PBE run on PtIrOs₄Ta₂ in I4/mmm finished: unit cell volume = 243.2 Å³, number of atoms in the cell = 16
r2SCAN run on ThTeSe in P2₁3 finished: unit cell volume (Z = 4) = 406.3 Å³
r2SCAN run on wurtzite AlN in P63mc finished: unit-cell volume (Z = 2) = 41.64 Å³
HISS run on AuHfSi₂ in P4/nmm finished: cell volume (Z = 2) = 132.7 Å³
rVV10 run on NiC₂N₂S₂ in C2/m finished: conventional cell volume (Z = 2) = 224.2 Å³, volume per atom = 16.01 Å³
AM05 run on Li₂CsP in R-3m finished: conventional cell volume (hexagonal axes, 12 atoms) = 304.5 Å³
r2SCAN run on AuYO₂ in R-3m finished: unit-cell volume (hexagonal axes, Z = 3) = 198.1 Å³
AM05 run on GaTi₆As₂ in P-62m finished: cell volume = 141.6 Å³, number of formula units Z = 1, volume per atom = 15.73 Å³
r2SCAN+rVV10 run on Pd2GeO6 in C2/m finished: conventional cell volume (18 atoms) = 200.9 Å³, volume per atom = 11.16 Å³
PET-OMat-S (machine-learned potential) run on Pt₂ScSi₂ in P4/nmm finished: volume of the unit cell = 164.5 Å³, number of atoms in the cell = 10
r2SCAN run on GaSc₃ in Immm finished: volume of the conventional unit cell = 173.2 Å³, number of atoms in the cell = 8
PBE+D3(BJ) run on Mg₂STe in P3m1 finished: unit-cell volume (4 atoms) = 108.4 Å³, volume per atom = 27.11 Å³
PBEsol run on Al₂In₄B₂Sb₃As₅ in P1 finished: unit-cell volume = 407.3 Å³, number of atoms in the cell = 16, volume per atom = 25.45 Å³
LDA run on SnMg₇ in Fm-3m finished: cell volume V = 698.4 Å³, number of formula units Z = 4
SevenNet-0 (machine-learned potential) run on Cu₂CaSe₂ in P-3m1 finished: conventional cell volume = 99.69 Å³, number of atoms in the cell = 5
PBE+D3(BJ) run on TiMoSe4 in Pmma finished: unit cell volume = 242.4 Å³, number of formula units Z = 2
PBEsol run on Zn₂AgY₃ in P4/mmm finished: volume of the unit cell = 132.9 Å³, number of atoms in the cell = 6
PBEsol run on TiAgGe2 in P4/nmm finished: cell volume (Z = 2) = 129.0 Å³
r2SCAN run on SnScAgS₃ in Pnma finished: conventional cell volume = 541.0 Å³, number of atoms in the cell = 24
r2SCAN run on ilmenite-type SnZnO₃ in R-3 finished: cell volume V (hexagonal axes) = 342.6 Å³, number of formula units Z = 6, volume per atom = 11.42 Å³
PBEsol run on BaSrCdSb2 in Cm finished: cell volume V = 693.7 Å³, number of atoms in the cell = 20, volume per atom = 34.69 Å³
PBEsol run on Rh₅NiPt₄Co₄ in Pm finished: unit cell volume (Z = 1) = 183.3 Å³
PET-OMAD-S+D3(BJ) (machine-learned potential) run on AlScN₂ in R-3m finished: conventional cell volume (hexagonal axes) = 114.0 Å³, number of formula units Z = 3
optB88-vdW run on PbSn₂Si in I-42d finished: unit cell volume (16 atoms) = 544.7 Å³, volume per atom = 34.04 Å³
PBEsol run on Mn4Pd2AlBi in Cm (remark: not the ground state) finished: cell volume V (16 atoms) = 242.1 Å³, volume per atom = 15.13 Å³
PBEsol run on Zn₃MgO₄ in P3m1 finished: conventional cell volume (8 atoms) = 94.53 Å³
r2SCAN run on LiSiNO in Pmmn finished: unit cell volume (Z = 2) = 59.98 Å³
EAM (force field) run on B2 AgMg finished: volume of the unit cell = 39.34 Å³, number of atoms in the cell = 2
PET-OMat-S (machine-learned potential) run on Nb2CN in P-3m1 finished: unit cell volume (4 atoms) = 44.47 Å³, volume per atom = 11.12 Å³
MS-B86bl run on Co₂B in I4/mcm finished: cell volume V = 103.3 Å³, number of formula units Z = 4
PET-MAD-S 1.6 (machine-learned potential) run on Sn₂ReTiS₈ in C2/m finished: cell volume V (24 atoms) = 529.3 Å³
SCAN run on Cd₂MgSe₃ in Imm2 finished: cell volume (Z = 2) = 332.5 Å³